Calculated properties

FePt$_{12}$Zn$_{3}$ (space group P4/mmm, no. 123) | r2SCAN meta-GGA | Fe 3d partial density of states at the Fermi level per eV per Fe atom 0.41 | Pt 5d partial density of states at the Fermi level per eV per Pt atom 0.81 | Zn 3d partial density of states at the Fermi level per eV per Zn atom 0.016
CoPdSi4 (space group R-3m) | r2SCAN meta-GGA (remark: metallic, and in good metals electrons carry most of the heat) | electronic part of the thermal conductivity at 300 K derived from the electrical resistivity via the W–F law 60 W/(m K) | Pugh's ratio B/G 3.26 | speed of sound (longitudinal) 6.51 km/s | transverse elastic wave velocity v$_{t}$ 3.04 km/s | average sound speed v$_{avg}$ 3.42 km/s | Debye characteristic temperature 422 K | lower limit of lattice thermal conductivity 1.2 W/(m K)
rock-salt YN | PET-MAD-S 1.6 (machine-learned potential) | shear modulus (VRH average) 120.2 GPa | Hill Young's modulus E$_{H}$ 284.0 GPa | c$_{11}$ 308.7 GPa | c$_{12}$ 68.93 GPa | c$_{44}$ 120.3 GPa | ν$_{VRH}$ 0.182
Ti$_{7}$Cl$_{16}$ (space group P2$_{1}$/c, no. 14) | HSE06 hybrid DFT | size of the largest magnetic moment inside any titanium atomic sphere 1.54 μ_B
Ru$_{2}$HfSn (space group P4/mmm, no. 123) | r2SCAN meta-GGA | lightness (L*) 73 | CIELAB a* 1 | b* (CIELAB color) 0.00 | chroma (C*$_{ab}$) 1
AlF$_{3}$ (space group Cmcm, no. 63), Al-site Be, 4a position with (x, y, z) = (0, 0, 0) | HSE06 hybrid DFT (remark: further charges may be stable) | trap level E$_{t}$ − E$_{v}$ (0/−1) 1.58 eV | trap depth E$_{c}$ − E$_{t}$ (0/−1) 8.68 eV
RhPoBr, neutral missing Br atom in a sheet, cell size N$_{atoms}$ = 36 | HSE06 hybrid DFT | ionization potential (IP) 4.55 eV
(001) CaNbGa$_{4}$S surface (space group P4/nmm, no. 129) | r2SCAN meta-GGA | specific surface energy 0.18 J/m2
Na$_{4}$BaCu$_{3}$F$_{12}$ (space group Im-3, no. 204) | HSE06 hybrid DFT | size of the largest magnetic moment inside any copper atomic sphere 0.81 μ_B
Al$_{2}$(SO$_{4}$)(OH)$_{3}$Cl·6H$_{2}$O (space group C2/c, no. 15) | r2SCAN+rVV10 | elastic modulus c$_{46}$ 6.5 GPa
Mg$_{8}$B$_{5}$N$_{10}$I (space group Imma, no. 74), Mg-site Li, atomic position 8i: 0.2, 0.25, 0.03 | r2SCAN with HSE06 band edges (remark: further charges may be stable) | number of unpaired electrons in the 0 charge state 1 | number of unpaired electrons in the -1 charge state 0.00
YNi$_{2}$B (space group P6$_{2}$22, no. 180) | r2SCAN meta-GGA | lightness (L*) 78 | CIELAB a* 1 | b* (CIELAB color) 0.00 | chroma (C*$_{ab}$) 1
TaWTi$_{2}$C$_{4}$ (space group R3m, no. 160) | r2SCAN meta-GGA | mean density of states in a window of roughly ±0.2 eV centred on E$_{F}$ 0.328 states/eV per atom
ordered Hf$_{0.5}$Zr$_{0.5}$O$_{2}$ (space group Pc, no. 7), Y-H pair (Y$_{\mathrm{Zr}}$–H$_{\mathrm{i}}$), ordered alloy | r2SCAN meta-GGA | metastable trap level E$_{t}$ − E$_{v}$ (0/−1) 4.58 eV | metastable trap level E$_{t}$ − E$_{v}$ (−1/−2) 1.85 eV
Ti$_{3}$Ta$_{2}$Al$_{2}$C$_{3}$ (space group R3m, no. 160), Al-site Hg (next to 6 Al, 3 Ta and 3 Ti), 1 of 8 replaced | r2SCAN+SOC | mean density of states in a window of roughly ±0.4 eV centred on E$_{F}$ 0.337 states/eV per atom
KMg$_{2}$FeAlSi$_{3}$O$_{12}$ (space group P1, no. 1) | r2SCAN+U | spacing between the uppermost valence band and the next one of like spin 0.17 eV
RbNaS (space group P4/nmm), holes | HSE06 + spin-orbit coupling | thermopower at 600 K for a doping level of 1e+18 cm⁻³ 750 μV/K | thermopower at 600 K for a doping level of 1e+19 cm⁻³ 552 μV/K | thermopower at 600 K for a doping level of 1e+20 cm⁻³ 357 μV/K | thermopower at 600 K for a doping level of 1e+21 cm⁻³ 188 μV/K
La3CoWO6S3 (space group P63/m), v_Co defect, in the growth that favours it most | r2SCAN with HSE06 band edges | charge-state +1 formation energy (E$_{F}$ at the VB maximum) 0.28 eV | charge-state -1 formation energy (E$_{F}$ at the VB maximum) 1.68 eV | charge-state -3 formation energy (E$_{F}$ at the VB maximum) 3.53 eV
Sr$_{2}$HfS$_{4}$ (space group I4/mmm, no. 139) | DFT (PBEsol) | transverse acoustic velocity v$_{T}$ in polycrystalline form 2.652 km/s | Debye temperature derived from elastic moduli 300.9 K
Hf$_{2}$RuN$_{3}$ (space group Immm, no. 71) | DFT-LDA (remark: doubtful: it includes the strain energy of another functional's geometry) | heat of formation -1.42 eV/atom
(11-20) AlSiCN surface (space group P3m1, no. 156), t$_{film}$ = 6.2 Å | HSEsol | surface ionization potential (IP) 5.78 eV
CrPrTeO6 (space group P-31c, No. 163), at 600 K | r2SCAN+U | frequency ω at which the normalized cumulative κ$_{L}$ of 100 nm grains reaches 50% 83 1/cm | frequency ω at which the normalized cumulative κ$_{L}$ of 100 nm grains reaches 90% 329 1/cm
CuSO$_{4}$ (space group Pnma, no. 62) | DFT (PBE) | computed E$_{gap}$ 0.50 eV
Bi2MgSe4 (space group R-3m) | r2SCAN+rVV10 | modulus of rigidity (G) 22 GPa | elastic modulus (E) 55 GPa